Simulation summary

Compound  Symmetry  Case  Functional  Remark  Result
Sr2Ru2NiIrAs4  C222, No. 21  (010)-plane biaxial strain: -3.6%  PBEsol  -  lowest q = 0 optical phonon frequency ν_opt (minus sign if imaginary) 11.29 1/cm
CaSn(PO4)2  C2/m, No. 12  -  r2SCAN  -  minimum P–O interatomic distance 1.50 Å; minimum Sn–O interatomic distance 2.00 Å; minimum Ca–O interatomic distance 2.33 Å
Cd3SeTe2  C2/c, No. 15  -  PET-OMat-S (machine-learned potential)  -  heat of formation -0.3 eV atom⁻¹
KNa3Pd10P20  P-1, No. 2  -  r²SCAN, with faces that a learned potential relaxed and DFT didn't  -  formation energy of a 5 nm nanoparticle from MLIP-relaxed slabs (no DFT relaxation) -0.300 eV atom⁻¹
Mg2Sc6N  Fm-3m  -  mBEEF  -  heat of formation -0.5 eV atom⁻¹
SrGa4  I4/mmm, No. 139  -  r2SCAN  -  average volume of strontium atoms by Bader partitioning 19.3 Å3; average volume of gallium atoms by Bader partitioning 21.3 Å3
(100) pyroxene-type BiGaO3 surface  -  terminated by half a plane of O over O and BiGa, from the bulk band edges  r2SCAN  -  surface electron affinity (EA) 3.5 eV
V6NiRu  Pm-3, No. 200  -  r2SCAN  -  average volume of vanadium atoms by Bader partitioning 11.1 Å3; average volume of nickel atoms by Bader partitioning 16.2 Å3; average volume of ruthenium atoms by Bader partitioning 20.5 Å3
CaMg2Zn3  P63/mmc  -  r2SCAN  metallic, and in good metals electrons carry most of the heat  bulk modulus divided by modulus of rigidity 1.82; speed of longitudinal sound waves 4.56 km s⁻¹; transverse elastic wave velocity vt 2.57 km s⁻¹; mean sound velocity vm 2.86 km s⁻¹; Debye temperature 314 K; amorphous limit of the lattice thermal conductivity 0.73 W m-1 K-1
Sb3O7  Imma, No. 74  -  r2SCAN  -  crystal density 5.82 g/cm³
NbMoS4  R3m, No. 160  superlattice with 2/2 periodicity  rVV10  -  N(E) within ~0.4 eV of EF 0.381 states/eV per atom
Ga2AlB2As5  R3m  R3m order with 30% unlike pairs  r2SCAN  -  directionally averaged hole effective mass (harmonic mean) 0.197 m₀; ΔE relative to the R3m ordered structure (40% unlike pairs) 2.222 meV/atom